V2C [I4/mcm], in the unit cell of V2B / PBEsol / density of states within about 0.2 eV of the Fermi level 0.547 states/eV per atom
LaAl2Sb [P4/mmm] / r2SCAN / density of states within about 0.2 eV of the Fermi level 0.458 states/eV per atom
SmOF [Pnma] / r2SCAN / rms displacement at 298 K (F, a) 0.111 Å / rms displacement at 298 K (F, b) 0.125 Å / rms displacement at 298 K (F, c) 0.106 Å
Gd3CuO6 [P-1], neutral Gd vacancy, site 2i at 0.39 0.47 0.73, Gd-rich / r2SCAN / unrelaxed formation energy 14.23 eV / change of net moment 6 μB
LaRh2Sn2 [P4/nmm] / r2SCAN / electrons per atom (filled shells, Sn 5s) 1.3 / band centre from the Fermi level (filled shells, Sn 5s) -7.88 eV / electrons per atom (filled shells, Sn 5p) 2.6 / band centre from the Fermi level (filled shells, Sn 5p) -3.05 eV
BaSb2O4 [C2] / r2SCANh / calculated band gap 2.88 eV
DyPSe4 [P-1] / HSE06+D3 / lattice thermal conductivity along a at 300 K by the Boltzmann equation in HSE06 2.18 W/(m K) / lattice thermal conductivity along b at 300 K by the Boltzmann equation in HSE06 1.80 W/(m K) / lattice thermal conductivity along c at 300 K by the Boltzmann equation in HSE06 1.00 W/(m K) / share of the heat-carrying phonons' scattering that is by four-phonon collisions at 300 K by the Boltzmann equation in HSE06 7.0 % / lattice thermal conductivity in its best direction at 300 K by the Boltzmann equation in HSE06 2.20 W/(m K) / free path beyond which half of the heat is carried at 300 K by the Boltzmann equation in HSE06 28.3 nm
CaBeF4 [I4_1/a] / PBEsol / bulk modulus 90 GPa
SiO2(110) (I-42d)/Bi2O2Te(101) interface / r2SCAN+rVV10 / shortest distance across 1.61 Å
CaRhIrGe2 [I-4m2] / r2SCAN / formation energy -0.81 eV per atom
Sr5Sb4 [Cmce] / r2SCAN+rVV10 / shear modulus 19.9 GPa / Young's modulus 50.4 GPa / Poisson ratio 0.27 / density 4.84 g/cm³ / hydrostatic bulk modulus 36.5 GPa / universal anisotropy index 0.71
Ni3Ga2Sb4 [P-3m1] / r2SCAN+rVV10 / density 7.66 g/cm³ / energy above competing phases 51 meV/atom / cohesive energy 3.78 eV/atom / states at Fermi level 0.33 per eV per atom
NaAgF2 [P6_3/mmc] / r2SCAN / lattice constant a 3.226 Å / lattice constant c 11.66 Å / density 5.338 g/cm³ / mean distance to the nearest neighbour 2.315 Å
ordered Mg0.5Cd0.5Te [Cm], Te-site vacancy (V(Te)), 2a (0.31, 0, 0.44) / r2SCAN+rVV10 with HSE06 band edges / transition level above valence band (+2/0) 1.12 eV / transition level below conduction band (+2/0) 1.26 eV / transition level above valence band (0/-1) 1.88 eV / transition level below conduction band (0/-1) 0.51 eV / transition level above valence band (-1/-2) 1.98 eV / transition level below conduction band (-1/-2) 0.41 eV
orthorhombic Gd2TiO5, (010) face / r2SCAN / surface energy 1.09 J/m²
Bi2O2Te(103)/RbPrSe2(10-11) interface / r2SCAN+rVV10 / work of separation 0.77 J/m² / shortest distance across 2.32 Å
PrB2O4Cl [P-1], temperature: 600 K / r2SCAN / frequency below which heat is carried (50%) 424 cm-1 / frequency below which heat is carried (90%) 948 cm-1
C14H8AgN5 [C2/c] / r2SCAN+rVV10 / volume 10.6 Å³ per atom
PrBi2O4I [P4/mmm] / r2SCAN / electronic permittivity 6.08 / ionic permittivity 25.9 / refractive index 2.47 / birefringence 0.232 / reflectance below the gap 0.179 / electronic polarisability 23.4 Å³ per formula unit
Al3Np(BO3)4 [C2] / r2SCAN / energy above hull 0.0 meV/atom / cohesive energy 6.71 eV/atom / density 4.97 g/cm³ / formation energy with spin-orbit coupling -2.993 eV/atom
BaPt2S3 [P4_12_12], S-site vacancy (V(S)), 8b site (0.17, 0.26, 0.75) / r2SCAN with HSE06 band edges (remark: further charges may be stable) / unpaired electrons (charge +1) 1 / unpaired electrons (charge 0) 0.00
YAlO3 [Pmc2_1] / r2SCAN / static dielectric constant 13.4 [experiment: YAlO3 (orthorhombic, Pnma): static permittivity = 16 (at 1 MHz)]
ordered ZnSe0.2S0.8 [I-4m2] / r2SCAN with independent particles and HSE06's gap, at long wavelengths / long-wave birefringence by independent particles 0.001 / long-wave refractive index by independent particles 2.32
ordered Rb0.75Li0.25Pb [Cmcm] / r2SCAN / electron mass (along b) 0.25 m_e / electron mass (along a) 0.27 m_e / electron mass (along c) 0.47 m_e
Mg3MoO6 [R3] / r2SCAN / largest shear thickness coupling k2 13.7 % / largest clamped film e31f 1.31 C/m² / largest harvesting figure 10.9 GPa
C28H26Cl6N4Pt [P-1] / r2SCAN+rVV10 / formation energy -0.16 eV per atom
K2FeF4 [I4/mmm] / r2SCAN+U / mean phonon frequency (K) 123 cm-1 / mean phonon frequency (Fe) 231 cm-1 / mean phonon frequency (F) 226 cm-1
ordered TlI0.75Br0.25 [P2/c] / r2SCAN+rVV10 / volume 40.5 Å³ per atom
Li2GeF6 [P4_2/mnm], Tm at the Li position (Tm(Li)) / r2SCAN with HSE06 band edges / emission width at 300 K (hole capture at charge 0) 0.91 eV
CoRuIr3 [C2/m] / r2SCAN / quadrupole coupling size (Ru) 8.70 MHz
Ra2AcTaO6 [C2/m] / r2SCAN / mean Bader charge (Ra) 1.61 e / mean Bader charge (Ac) 2.22 e / mean Bader charge (Ta) 3.01 e / mean Bader charge (O) -1.41 e
ordered Ga0.5Al0.5Sb [R3m], Si at the Al position (Si(Al)), optimal growth conditions for forming the defect / r2SCAN+rVV10 with HSE06 band edges / formation energy with Fermi level at valence band top (charge +1) 0.16 eV / formation energy with Fermi level at valence band top (charge 0) 1.20 eV / formation energy with Fermi level at valence band top (charge -1) 2.78 eV